According to r²SCAN, Sc10C3Bi4 (I4/mmm) has a unit cell volume of 686.1 Å³ and a number of formula units Z of 2. According to MACE-MPA-0 (machine-learned potential), hexagonal diamond silicon (P6_3/mmc) has a unit cell volume of 82.25 Å³, a number of atoms in the cell of 4 and a volume per atom of 20.56 Å³. According to r²SCAN, LaRhAsO (P4/nmm) has a unit cell volume (Z = 2) of 146.1 Å³. According to TPSSh, In2C3N6 (R32) has a unit cell volume (hexagonal axes) of 482.4 Å³ and a number of atoms in the cell of 33. At the MACE-MPA-0 (machine-learned potential) level, RbNa2CuS2 (I4/mmm) shows a unit cell volume (Z = 2) of 332.2 Å³. According to PBEsol, Pd2Hf3Si4 (C2/m) has a unit cell volume of 287.2 Å³ and a number of atoms in the cell of 18. At the PBEsol level, CsBaI3 (Cmcm) shows a unit cell volume (Z = 4) of 1001 Å³. According to MACE-MPA-0 (machine-learned potential), Pb2Hg2STe3 (C2/m) has a unit cell volume of 518.3 Å³ and a number of formula units Z of 2. According to MACE-MPA-0 (machine-learned potential), La3Zn2N3P2 (I4/mmm) has a unit cell volume of 343.4 Å³, a number of atoms in the cell of 20 and a volume per atom of 17.17 Å³. At the HSE06 level, indium nitride shows a unit cell volume (Z = 2) of 61.80 Å³. At the r²SCAN level, CrNiAl2 (P4/mmm) shows a unit cell volume of 52.80 Å³, a number of atoms in the cell of 4 and a volume per atom of 13.20 Å³. According to MACE-MPA-0 (machine-learned potential), B2 MgSc (Pm-3m) has a unit cell volume (Z = 1) of 46.42 Å³ and a volume per atom of 23.21 Å³. According to r²SCAN, SrSn3Te4 (Pm-3m) has a unit cell volume (Z = 1) of 270.2 Å³ and a volume per atom of 33.77 Å³. According to PBE, TaNb3C4 (Pm-3m) has a unit cell volume of 89.98 Å³ and a number of atoms in the cell of 8. According to PBEsol, CrB3 (R-3m) has a unit cell volume (hexagonal axes, 24 atoms) of 186.5 Å³. At the r²SCAN level, Ba2CO4 (Pnma) shows a unit cell volume (Z = 4) of 395.9 Å³ and a volume per atom of 14.14 Å³.